{"formula": "CsAgMoO4", "sg": "I-4", "xc": "r²SCAN", "density ρ [g/cm^3]": 4.31, "energy relative to competing phases [meV atom⁻¹]": 13, "cohesive energy [eV atom⁻¹]": 4.72}